Within DFT (r2SCAN), ZrBaNaSbO6 [P42/mmc, #131] is found to have a formation energy of -2.68 eV per atom. Within DFT (r2SCAN), RbPdIO6 [P312] is found to have a formation energy of -0.72 eV per atom. Within DFT (r2SCAN), Tl3Tb5 [P63/mcm, #193] is found to have a formation energy of -0.45 eV per atom. TaScC [P3m1, #156] was studied in r2SCAN+rVV10, where its formation energy equals -0.55 eV per atom. Within r2SCAN+rVV10, RbSrHoBr6 [P-31c] is found to have a formation energy of -2.19 eV per atom. Within PET-OMat-S (machine-learned potential), HgCd3SeTe3 [P3m1, #156] is found to have a formation energy of -0.41 eV per atom. MoV5Ge2 [Amm2, #38] was studied in DFT (r2SCAN), where its formation energy equals -0.31 eV per atom. Within DFT (LDA), Pt5Co3 [P4/mmm, #123] is found to have a formation energy of -0.07 eV per atom. Ga15SbS16 [P3m1, #156] was studied in HSE06+D3, where its formation energy equals -0.65 eV per atom. Within DFT (r2SCAN), a random alloy of Ag0.875Cu0.125AlSe2 [I-42d, #122] is found to have a formation energy of -0.74 eV per atom. Within MACE-MPA-0 (machine-learned potential), GaGeSb [R-3m, #166] is found to have a formation energy of -0.03 eV per atom. Within DFT (r2SCAN), Co2PaCeP2 [P-3m1, #164] is found to have a formation energy of -1.12 eV per atom.